First-principles data

## tetragonal Ta₅Rh₄Pd [P4/mmm]
r2SCAN meta-GGA results
conventional cell volume (10 atoms): 157.1 Å³

## orthorhombic Hf₂SnO₆ [Cmmm]
r2SCAN meta-GGA results
conventional cell volume: 447.1 Å³
number of atoms in the cell: 36

## SrAgBi [I41md]
DFT (PBEsol) results
conventional cell volume (Z = 4): 365.0 Å³

## monoclinic SrGeAs₂O₈ [C2/m]
DFT-LDA results
conventional cell volume: 305.5 Å³
number of formula units Z: 2

## tetragonal Cs₂TlCl₅ [I4mm]
DFT-LDA results
conventional cell volume: 512.5 Å³
number of formula units Z: 2

## tetragonal C₆H₂Ag₂N₂O₄ [P4₃]
r²SCAN+rVV10 results
conventional cell volume: 667.5 Å³
number of formula units Z: 4

## rock-salt SnTe [Fm-3m]
r2SCAN meta-GGA results
conventional cell volume (8 atoms): 258.6 Å³

## white tin (Sn)
r2SCAN meta-GGA results
conventional cell volume: 110.0 Å³
number of atoms in the cell: 4

## monoclinic Cs₆RbKAg₄P₄ [Cm]
PET-OMAD-S (machine-learned potential) results
conventional cell volume: 1027 Å³
number of atoms in the cell: 32

## SnSiO4 [P63]
MACE-MPA-0+D3(BJ) (machine-learned potential) results
conventional cell volume (12 atoms): 228.6 Å³

## B1 LiCl
DFT (PBEsol) results
conventional cell volume (Z = 4): 129.6 Å³
volume per atom: 16.20 Å³

## trigonal CsMgScBr₆ [P312]
r²SCAN+rVV10 results
conventional cell volume (Z = 1): 329.0 Å³

## cubic Hf₂TiAl [Fm3̄m]
HSE06 hybrid DFT results
remark: doubtful
conventional cell volume (Z = 4): 312.8 Å³

## cobalt blue (CoAl₂O₄)
r²SCAN+U results
conventional cell volume (56 atoms): 533.1 Å³
volume per atom: 9.520 Å³

## TaNi2Si2 [Fmmm]
HSE06 hybrid DFT results
conventional cell volume: 252.0 Å³
number of atoms in the cell: 20

## monoclinic SbSBr [C2/m]
PBEsol+D3(BJ) results
conventional cell volume: 291.6 Å³
number of atoms in the cell: 12
volume per atom: 24.30 Å³

## orthorhombic Ti₃Ni₃GeSi₂ [Imm2]
SevenNet-0 (machine-learned potential) results
conventional cell volume (Z = 2): 265.4 Å³

## monoclinic Co₂VO₅ [C2/c]
r²SCAN+U results
conventional cell volume (Z = 4): 380.2 Å³
volume per atom: 11.88 Å³

## orthorhombic ScAlSi [Pnma]
r2SCAN meta-GGA results
conventional cell volume: 204.1 Å³
number of atoms in the cell: 12
volume per atom: 17.01 Å³

## rock-salt NaCl [Fm-3m]
DFT (PBE) results
conventional cell volume: 183.1 Å³
number of formula units Z: 4
volume per atom: 22.89 Å³

## rhombohedral Ti₂Cr₃Mo [R3̄m]
r2SCAN meta-GGA results
conventional cell volume (hexagonal axes): 254.3 Å³
number of atoms in the cell: 18
volume per atom: 14.13 Å³

## monoclinic Nb₄PtZn [C2/m]
DFT (PBEsol) results
conventional cell volume (12 atoms): 201.0 Å³

## orthorhombic Tl₂PtS₂ [Immm]
r²SCAN+rVV10 results
conventional cell volume: 238.8 Å³
number of formula units Z: 2

## tetragonal Ag₂AuTlTiTe₄ [P4̄2m]
r2SCAN meta-GGA results
conventional cell volume: 300.2 Å³
number of atoms in the cell: 9
volume per atom: 33.35 Å³